First-principles data

Compound & Symmetry & Functional & Result \\
\hline
CuVO$_3$ & R3c & HSE & calculated band gap 1.4 eV \\
RbCuTe & P6$_3$/mmc & PET-OMAD, quasi-harmonic to first order (on a structure that the potential relaxed and DFT didn't) & mean linear thermal expansion at 300 K by a learned potential 20.5 10⁻⁶/K; thermal expansion along a at 300 K by a learned potential 2.3 10⁻⁶/K; thermal expansion along b at 300 K by a learned potential 2.3 10⁻⁶/K; thermal expansion along c at 300 K by a learned potential 56.9 10⁻⁶/K \\
boron-doped silicon with a dopant concentration of 10^18.8 cm⁻³, grown at 1200 °C under a hydrogen partial pressure of 10^0 bar & - & HSE (25% exact exchange in Si, 33% in Ge) & acceptor level 0.0283 eV \\
ZnGaSbTe & R3m & r²SCAN & electronic permittivity by r2SCAN 11.11 \\